DFT results

Q: What does PBEsol+DMFT give for hexagonal Sc3RuIr2Al3 (space group P-62m) (uniaxially strained by -3.6% along [0001])?
A: The electronic specific heat coefficient is 20.304 mJ/(mol K²).

Task: estimate the r2SCAN result for non-crystalline tungsten-zinc (76 at.% W and 24 at.% Zn) (remark: a learned potential made the glass; some cells are partly ordered).
Answer: vibrational entropy at 300 K 4.45 k_B per atom and E_ZPE 26.9 meV atom⁻¹

Task: estimate the PBEsol result for cubic RhPTe (space group P2_13).
Answer: lowest Γ-point phonon frequency excluding acoustic modes (imaginary reported as negative) 109.6 1/cm, isotropically averaged linear thermal expansion coefficient (TEC) at 300 K 6.489 10⁻⁶/K, average Grüneisen parameter at 300 K 1.438, Cp (300 K) 67.71 J/(mol K), entropy at 298.15 K 79.68 J/(mol K) and refractive index difference n_e − n_o 0.000

Task: estimate the r2SCAN result for tetragonal ScTiCo2 (space group P4/mmm).
Answer: energy above the convex hull 0.0 meV atom⁻¹, cohesion energy 4.92 eV/atom, total density of states (TDOS) at E_F 0.37 per eV per atom, bare electronic specific heat coefficient γ 3.44 mJ/(mol K²) and density ρ 6.08 g/cm3

Task: estimate the r²SCAN+rVV10 result for orthorhombic ScGeTe4 (space group Cmc2_1).
Answer: energy above the convex hull 52 meV atom⁻¹, cohesion energy 3.62 eV/atom, total density of states (TDOS) at E_F 0.29 per eV per atom, bare electronic specific heat coefficient γ 4.08 mJ/(mol K²), density ρ 5.85 g/cm3 and spin-orbit-corrected formation energy per atom -0.572 eV/atom

Q: What does r2SCAN give for cubic AuCr4Se8 (space group F-43m)?
A: The energy above the convex hull is 46 meV atom⁻¹, the cohesion energy is 3.51 eV/atom, the total density of states (TDOS) at E_F is 0.46 per eV per atom, the bare electronic specific heat coefficient γ is 14.0 mJ/(mol K²), the density ρ is 6.07 g/cm3 and the spin-orbit-corrected formation energy per atom is -0.622 eV/atom.

Task: estimate the r2SCAN result for orthorhombic Ag2BiO3 (space group Pnn2).
Answer: 50 K vibrational entropy 37.8 J/(mol K), 100 K vibrational entropy 82.2 J/(mol K), 200 K vibrational entropy 150.0 J/(mol K), 298 K vibrational entropy 199.8 J/(mol K), 600 K vibrational entropy 297.0 J/(mol K) and 1000 K vibrational entropy 371.4 J/(mol K)

Q: What does r2SCAN give for orthorhombic YMgZn3 (space group Cmcm)?
A: The energy above the convex hull is 44 meV atom⁻¹, the cohesion energy is 2.35 eV/atom, the total density of states (TDOS) at E_F is 0.46 per eV per atom, the bare electronic specific heat coefficient γ is 5.45 mJ/(mol K²) and the density ρ is 5.32 g/cm3.

Task: estimate the r2SCAN result for trigonal Y3P2Te (space group P-3m1).
Answer: energy above the convex hull 11 meV atom⁻¹, cohesion energy 5.41 eV/atom, total density of states (TDOS) at E_F 0.22 per eV per atom, bare electronic specific heat coefficient γ 3.12 mJ/(mol K²), density ρ 5.07 g/cm3 and spin-orbit-corrected formation energy per atom -1.844 eV/atom

Task: estimate the r²SCAN+U result for cubic PbCrO3 (space group Pm-3m).
Answer: energy above the convex hull 137 meV atom⁻¹, total density of states (TDOS) at E_F 0.51 per eV per atom, bare electronic specific heat coefficient γ 6.05 mJ/(mol K²), density ρ 8.91 g/cm3 and spin-orbit-corrected formation energy per atom -1.635 eV/atom

Q: What does r2SCAN give for monoclinic SmZrF7 (space group P2_1/c)?
A: The 50 K vibrational entropy is 21.6 J/(mol K), the 100 K vibrational entropy is 72.9 J/(mol K), the 200 K vibrational entropy is 168.3 J/(mol K), the 298 K vibrational entropy is 240.3 J/(mol K), the 600 K vibrational entropy is 383.4 J/(mol K) and the 1000 K vibrational entropy is 495.0 J/(mol K).

Task: estimate the r2SCAN result for TiCu2Zn (space group Fm-3m).
Answer: energy above the convex hull 0.0 meV atom⁻¹, cohesion energy 3.68 eV/atom, total density of states (TDOS) at E_F 0.39 per eV per atom, bare electronic specific heat coefficient γ 3.68 mJ/(mol K²) and density ρ 7.64 g/cm3